{"compound": "antiperovskite Ca3BiN", "space_group": "Pm-3m", "method": "G₀W₀@r2SCAN", "theoretical G₀W₀ gap [eV]": 1.39}